| crystal | space group | theory | result |
|---|---|---|---|
| OTl2 | R-3m | a calculation of effective masses (r2SCAN on HSE06+D3's structure, without spin-orbit coupling) | hole mass in the lightest direction 0.20 mₑ; hole mass in the heaviest direction 0.92 mₑ; holes' distance to the next band at their edge 1.57 eV; electrons' least distance to the next band, among the states near their edge 0.16 eV; holes' least distance to the next band, among the states near their edge 1.04 eV |
| La3ONSe2 | C2/m | a calculation of effective masses (r2SCAN on HSE06's structure, without spin-orbit coupling) | hole mass in the lightest direction 2.26 mₑ; hole mass in the heaviest direction 5.90 mₑ; holes' distance to the next band at their edge 0.28 eV; electrons' least distance to the next band, among the states near their edge 0.24 eV; holes' least distance to the next band, among the states near their edge 0.08 eV; distance from the electrons' edge to the other spin's 0.00 eV |
| chalcopyrite As2SiZn | - | a calculation of effective masses (r2SCAN on HSE06's structure, without spin-orbit coupling) | hole mass in the lightest direction 0.27 mₑ; hole mass in the heaviest direction 0.41 mₑ; holes' distance to the next band at their edge 0.15 eV; electrons' least distance to the next band, among the states near their edge 0.16 eV; holes' least distance to the next band, among the states near their edge 0.08 eV; distance from the electrons' edge to the other spin's 0.00 eV |
| CdGa2SiAs4 | I-42m | a calculation of effective masses (r2SCAN on HSE06's structure, without spin-orbit coupling) | hole mass in the lightest direction 0.28 mₑ; hole mass in the heaviest direction 0.42 mₑ; holes' distance to the next band at their edge 0.12 eV; electrons' least distance to the next band, among the states near their edge 0.80 eV; holes' least distance to the next band, among the states near their edge 0.04 eV; distance from the electrons' edge to the other spin's 0.00 eV |